First-principles data

rhombohedral ordered Hg₀.₇₅Cd₀.₂₅Br₂ in No. 166, wavelength: 355, thickness: 2000, diameter: 50, bias: 3, gap: HSE06, bands: semilocal by AMSET (on r2SCAN's bands) => electron drift mobility in the photodiode 30.1 cm² V⁻¹ s⁻¹, hole mobility in the photodiode 2.1 cm² V⁻¹ s⁻¹